Q: What does r2SCAN+U give for tetragonal nickel manganese fluoride (Ni2MnF6) [P-42_1m, tetragonal]?
A: The unit-cell volume is 212.6 Å³ and the number of formula units Z is 2.

Q: What does DFT-PBEsol give for cubic Zr4Ni5Pt3Sn4 intermetallic [P-43m, cubic]?
A: The unit-cell volume is 260.5 Å³ and the number of atoms in the cell is 16.